First-principles data

* hexagonal Mo2AsP (space group P-6m2): PET-OMAD-S (machine-learned potential) lowest zone-centre optic mode frequency (negative when imaginary) 181.3 cm^-1